DFT results

DD-RSH-CAM predicts that a lithium-on-cadmium substitution in tetragonal CdIn2GeAs4 [I-42m] has an acceptor ionization energy (0/-) of 0.02 eV and a (0/-) charge transition level below the CBM of 0.52 eV.